First-principles data

* Sr2In3Sn3 in Pmmm: DFT-r2SCAN hyperbolic bandwidth 0.00 eV, mean interband ε″ (800–2500 nm) 45
* AlGaCaSr in Amm2: DFT-r2SCAN hyperbolic bandwidth 0.00 eV, mean interband ε″ (800–2500 nm) 20
* Sr6Mg7 in R-3m: DFT-r2SCAN hyperbolic bandwidth 0.00 eV, mean interband ε″ (800–2500 nm) 31
* Zn5PdCa6 in Cmmm: DFT-r2SCAN hyperbolic bandwidth 0.00 eV, mean interband ε″ (800–2500 nm) 12